- Zr7N8 in P-1: r2SCAN, for its lowest face E_surf 1.42 J m-2, electron work function 2.30 eV